Calculated properties

Calculations on Ag3CuSe3 (C2/m) with DFT (r2SCAN) yield an energy above hull of 80 meV/atom, a cohesive energy of 2.94 eV/atom, a states at Fermi level of 0.57 per eV per atom, an unenhanced Sommerfeld coefficient of 9.38 mJ/(mol K²) and a density of 7.14 g/cm³.